Computed values

Formula; Symmetry; Theory; Cell volume [Å³]; Number of atoms in the cell
Mn2Ga2Sn; #12; r²SCAN; 178.5; 10